First-principles data

formula & symmetry & system & theory & lowest zone-center optical phonon frequency (negative if imaginary) [cm-1] \\
\hline
ordered In$_{0.25}$Ga$_{0.75}$As$_{0.5}$Sb$_{0.5}$ & R3m & keeping the InAl$_{3}$As$_{2}$Sb$_{2}$ lattice & GGA-PBEsol & 35.85 \\